DFT results

Calculations on VCrNi$_{12}$In$_2$ [I4/mmm] with r2SCAN yield a unit cell volume (32 atoms) of 375.9 Å³. With r2SCAN, we obtain for C15 LuFe2 [Fd-3m] a unit cell volume (Z = 8) of 375.4 Å³.